Simulation summary

1. Zr₂NiP₂ (P6₃/mmc, No. 194): DFT-PBE unit cell volume (10 atoms) 161.2 Å³, volume per atom 16.12 Å³
2. K2NiF4-type potassium tetrafluorozincate: DFT-HSE06 unit-cell volume 219.5 Å³, number of formula units Z 2
3. AgBiCl4 (P2/c): DFT-r2SCAN unit cell volume 331.1 Å³, number of formula units Z 2
4. ZrCuGe (Pnma, No. 62): DFT-PBE unit cell volume (12 atoms) 196.7 Å³, volume per atom 16.39 Å³
5. Mg₂Nb₅O₉ (P4/mmm, No. 123): DFT-r2SCAN unit cell volume 200.3 Å³, number of atoms in the cell 16, volume per atom 12.52 Å³
6. Al₃TiN₄ (Pmn2₁, No. 31): DFT-r2SCAN volume of the unit cell (Z = 2) 175.5 Å³
7. NbV2CrN4 (Cmmm): DFT-PBEsol unit cell volume (16 atoms) 144.4 Å³
8. LiAgGa₂S₄ (I-4, No. 82): AM05 cell volume 329.0 Å³, number of formula units Z 2